First-principles data

Q: What does HSE06 give for SrBi2O6 in P-31m, trigonal?
A: The unit cell volume (9 atoms) is 143.8 Å³ and the volume per atom is 15.98 Å³.

Q: What does r2SCAN give for CaMn2P2 in P-3m1, trigonal?
A: The conventional cell volume is 97.00 Å³ and the number of formula units Z is 1.

Q: What does PBEsol give for Cu3In in Pm-3m, cubic?
A: The volume of the unit cell (4 atoms) is 54.60 Å³.

Task: estimate the r2SCAN result for LiZnInAsP in Pmm2.
Answer: unit cell volume 206.5 Å³ and number of atoms in the cell 10

Task: estimate the r2SCAN result for Fe4GaSn2Ge in I4mm, tetragonal.
Answer: unit cell volume 422.0 Å³ and number of atoms in the cell 32

Task: estimate the r2SCAN result for NaBeSb in P213, cubic.
Answer: unit cell volume (12 atoms) 287.2 Å³ and volume per atom 23.93 Å³

Task: estimate the rVV10 result for Mg2CdI6 in C2/m, monoclinic.
Answer: cell volume V 638.8 Å³, number of atoms in the cell 18 and volume per atom 35.49 Å³

Task: estimate the LDA result for Y4RuCo in I422, tetragonal.
Answer: unit cell volume (Z = 2) 265.5 Å³